Mo4 Sc1 V1 [C2/m] | DFT-PBEsol | cell volume: 186.5 Å³ | number of formula units Z: 2 | volume per atom: 15.54 Å³